Within GFN1-xTB (tight binding), ordered Sn₀.₁₂₅Si₀.₈₇₅ in #215 is found to have a cell volume (8 atoms) of 183.7 Å³.

zinc-blende InSb in #216 was studied in MACE-MPA-0 (machine-learned potential), where its cell volume equals 289.0 Å³, its number of formula units Z equals 4 and its volume per atom equals 36.12 Å³.

the potassium sodium strontium phosphide K₂Na₂SrP₂ in #166 was studied in r2SCAN+rVV10, where its cell volume (hexagonal axes, Z = 3) equals 568.1 Å³ and its volume per atom equals 27.05 Å³.

Within PET-OMat-S (machine-learned potential), FeB-type LaSi in Pnma is found to have a cell volume (Z = 4) of 205.2 Å³.

Within PBEsol, the magnesium zinc molybdenum phosphide MgZnMo₂P₄ in #164 is found to have a cell volume of 124.6 Å³, a number of formula units Z of 1 and a volume per atom of 15.57 Å³.

YPb₂PS₆ in #225 was studied in PET-MAD-S 1.6 (machine-learned potential), where its cell volume equals 899.6 Å³, its number of formula units Z equals 4 and its volume per atom equals 22.49 Å³.

Within PBEsol, Zn₇S₃TeSe₃ in #8 is found to have a cell volume (28 atoms) of 607.8 Å³.

the calcium palladium phosphide Ca₂Pd₁₂P₇ in #147 was studied in r²SCAN, where its cell volume (Z = 1) equals 327.8 Å³.

Within rVV10, the cadmium zinc oxide CdZnO₂ in #99 is found to have a cell volume of 169.3 Å³ and a number of formula units Z of 3.

Within PET-OMat-S (machine-learned potential), the iron cobalt silicide FeCoSi₄ in #166 is found to have a cell volume (hexagonal axes) of 233.9 Å³ and a number of atoms in the cell of 18.

C₁₄H₁₉BrO₄ in #4 was studied in r2SCAN+rVV10, where its cell volume equals 646.8 Å³ and its number of atoms in the cell equals 76.

CdGeAs₂ in #40 was studied in PBEsol, where its cell volume (32 atoms) equals 813.5 Å³ and its volume per atom equals 25.42 Å³.